Calculated properties

Crystal & Theory & Remark & Zone-center LO phonon frequency [cm^-1] & observed \\
\hline
scheelite-type BaWO₄ & revPBE+D3 & the highest of several in any direction & 874 & - \\
cubic EuF₂ & PBEsol & the same as its TO mode, since it is a metal in this method & 175 & zone-centre LO phonon 347 cm⁻¹ (fluorite, 298 K) \\